DFT results

Task: estimate the DFT-PBEsol result for wurtzite SiGe (P63mc).
Answer: conventional cell volume 84.85 Å³ and number of formula units Z 2

Q: What does DFT-PBEsol give for KCdSb (P63mc)?
A: The conventional cell volume (6 atoms) is 230.2 Å³ and the volume per atom is 38.36 Å³.

Q: What does DFT-r2SCAN give for Mo3OsPt2 (P21/m)?
A: The conventional cell volume (Z = 2) is 179.9 Å³.

Task: estimate the DFT-PBEsol result for Ga4Te5S (Cm).
Answer: conventional cell volume 633.5 Å³ and number of atoms in the cell 20

Task: estimate the DFT-HSE06 result for Mg2In2Te5 (P-3m1).
Answer: conventional cell volume (9 atoms) 302.9 Å³

Q: What does rVV10 give for Al4Se3S3 (Cm)?
A: The conventional cell volume (20 atoms) is 438.5 Å³.

Q: What does DFT-r2SCAN give for Ti2MnIn (P4/mmm)?
A: The conventional cell volume (4 atoms) is 67.24 Å³.

Task: estimate the DFT-r2SCAN result for KAlP2S7 (C2).
Answer: conventional cell volume (22 atoms) 529.1 Å³

Q: What does r2SCAN+rVV10 give for C8H12BrN3O3S (P21)?
A: The conventional cell volume (56 atoms) is 542.6 Å³.

Task: estimate the DFT (LDA) result for ZrHfN2 (P4/mmm).
Answer: conventional cell volume (4 atoms) 45.69 Å³

Task: estimate the r2SCAN+U result for Cs2TlPu3O12 (C2/m).
Answer: conventional cell volume 650.9 Å³ and number of atoms in the cell 36

Task: estimate the DFT-r2SCAN result for Sn3SSe2 (C2/c).
Answer: conventional cell volume 631.1 Å³ and number of atoms in the cell 24

Task: estimate the EAM (force field) result for Ta3Pt (Pm-3n).
Answer: conventional cell volume (Z = 2) 145.0 Å³

Task: estimate the HISS result for Re3CdGe2 (P6/mmm).
Answer: conventional cell volume 105.3 Å³, number of atoms in the cell 6 and volume per atom 17.55 Å³

Task: estimate the PET-OMat-S (machine-learned potential) result for ZnAl2 (P-3m1).
Answer: conventional cell volume 48.19 Å³ and number of formula units Z 1

Task: estimate the DFT-PBEsol result for CaY2Te2Se2 (P2/m).
Answer: conventional cell volume (Z = 1) 213.5 Å³

Task: estimate the PBE+U result for Rb3CrF6 (I4/mmm).
Answer: conventional cell volume 395.9 Å³ and number of formula units Z 2

Q: What does DFT-r2SCAN give for HfNbBe4 (F-43m)?
A: The conventional cell volume is 294.5 Å³ and the number of formula units Z is 4.

Q: What does r2SCAN+rVV10 give for InGe2As3Te (Cm)?
A: The conventional cell volume is 370.6 Å³, the number of atoms in the cell is 14 and the volume per atom is 26.47 Å³.

Task: estimate the DFT-HSE06 result for Ir2B (Pnnm).
Answer: conventional cell volume 73.09 Å³ and number of formula units Z 2

Q: What does rev-vdW-DF2 give for TiGe (F-43m)?
A: The conventional cell volume (Z = 4) is 199.3 Å³.

Task: estimate the DFT-PBEsol result for HgCrF6 (R-3).
Answer: conventional cell volume (hexagonal axes, Z = 3) 328.9 Å³

Q: What does DFT-r2SCAN give for Co3Ga2Al (P4/mmm)?
A: The conventional cell volume (6 atoms) is 68.50 Å³.

Q: What does r2SCAN+rVV10 give for MgPdAl6V8O32 (R3)?
A: The conventional cell volume (hexagonal axes) is 1721 Å³ and the number of atoms in the cell is 144.